DFT results

According to DFT-HSE06, Rb2ScF5 [C2/m, no. 12] has a calculated smallest valence-to-conduction band separation at the same k-point of 9.25 eV and a bandgap calculated with spin–orbit coupling (SOC) of 9.21 eV. At the DFT (LDA) level, Sr2HfBiO6 [C2/m, no. 12] (remark: doubtful: the average over energy may be far from the value at the Fermi level itself, and can even change the other way) shows a N(E) within ~0.4 eV of E_F of 0.210 states/eV per atom. According to r2SCAN+rVV10, R-3m TlSbTe2(01-12) on Pnma MoO3(100) has a work of interfacial separation of 0.331 J/m^2, a shortest film–substrate distance of 2.88 angstrom and a potential step due to the interface dipole of -1.76 eV. At the r2SCAN with HSE06 band edges level, the InGaP2 (001)–CoSi interface (remark: this method failed a lab check: a barrier's change between two contacts on one III–V crystal; this method failed a lab check: a barrier's change between two nitrides or other such compounds on Si or Ge) shows an n-type barrier height of 0.822 eV and a p-type barrier height of 0.911 eV. At the r2SCAN with HSE06 band edges level, a Sn dopant on an Al site in corundum (alumina) (at the chemical potential limit most favorable to the defect) (remark: further charges may be stable) shows a formation energy at the VBM for charge state +1 of -2.06 eV, a formation energy at the VBM for charge state 0 of 3.90 eV and a formation energy at the VBM for charge state -1 of 9.76 eV. At the r2SCAN+U level, nickel gallate (NiGa2O4) [Imma, no. 74] shows a wavenumber shift per unit pressure of the highest-lying mode of 5.1 cm-1/GPa, a −∂ln ν/∂ln V for the topmost phonon mode of 1.49, a γ_min for phonon modes with ω ≥ 50 cm-1 of 0.04 and a bulk modulus of 212 GPa. According to PBEsol+DMFT, NiPtBi2 [P-3m1, no. 164] has a largest paramagnetic-state d-shell local moment at long times of 0.094 μB, a largest instantaneous d-shell magnetic moment of 0.972 μB and a quasiparticle mass enhancement of 1.210. At the DFT-HSE06 level, C11H14Cl2O [P2_1, no. 4] shows a calculated smallest valence-to-conduction band separation at the same k-point of 4.64 eV and a bandgap calculated with spin–orbit coupling (SOC) of 4.64 eV. According to r2SCAN+rVV10, a cubic AlP (110)/skutterudite IrSb3 (110) junction has a shortest film–substrate distance of 2.38 angstrom. According to DFT-HSE06, Pd2Sc23Ga7O48 [P1, no. 1] has a formation energy from the elements of -3.10 eV per atom. At the DFT-r2SCAN level, RhIrO4 [Cmmm, no. 65] shows a resistivity × MFP, worst axis of 18.9 ×10⁻¹⁶ Ω m². At the DFT-r2SCAN level, La2PtZn3 [Pmm2, no. 25] shows a lightness (L*) of 81, a colour parameter a* of 3, a CIELAB b* (+ yellow, − blue) of 8 and a chroma C* of 9. At the r2SCAN + spin-orbit coupling level, La3AlSe6 [Cmc2_1, no. 36] shows a r²SCAN energy gap with spin-orbit interaction of 2.18 eV. At the r2SCAN + spin-orbit coupling level, LiY3Si2O8F2 [C2/c, no. 15] shows a valence-band spin splitting of 0.00 meV, a spin-splitting parameter α of the valence band of 0.00 eV Å, a spin splitting Δ_CB of 0.00 meV and a conduction band spin splitting parameter α_c of 0.00 eV Å. According to DFT-r2SCAN, Y2FeSn6 [Cmmm] has an elastic modulus c11 of 126 GPa, an elastic modulus c12 of 36.7 GPa, an elastic modulus c13 of 51.1 GPa, an elastic modulus c22 of 101 GPa, an elastic modulus c23 of 36.9 GPa and an elastic modulus c33 of 112 GPa. At the DFT-r2SCAN level, Sr2Ag2In [C2/c] shows an optical absorption per unit volume of a small spherical particle in water between 400 and 700 nm of 36 μm²/μm³ and an optical absorption per unit volume of a small spherical particle in water between 700 and 1350 nm of 5.2 μm²/μm³.